Calculated properties

[PBEsol] In₆AlAs₂P₅ in Cm, no. 8: unit cell volume = 707.3 Å³, number of atoms in the cell = 28, volume per atom = 25.26 Å³
[r2SCAN] CsInO₂ in I4̄2d, no. 122: unit-cell volume = 336.3 Å³, number of atoms in the cell = 16, volume per atom = 21.02 Å³
[PBEsol] A15 Nb₃Al: volume of the conventional unit cell = 136.0 Å³, number of formula units Z = 2, volume per atom = 17.00 Å³
[rVV10] Au₂Ga₂Se₃S in Pm, no. 6: unit cell volume = 201.2 Å³, number of formula units Z = 1, volume per atom = 25.16 Å³
[PBE] alpha-cristobalite SiO₂: unit cell volume (Z = 4) = 183.5 Å³
[MACE-MPA-0 (machine-learned potential)] La2Pd2Cd in P4/mbm: unit cell volume (Z = 2) = 252.6 Å³
[PBE+U] GdAu₄Ge₂ in P4₂/mmc, no. 131: volume of the conventional unit cell (28 atoms) = 558.0 Å³, volume per atom = 19.93 Å³
[SevenNet-0 (machine-learned potential)] VFe2 in I4/mmm: unit cell volume (Z = 2) = 68.45 Å³, volume per atom = 11.41 Å³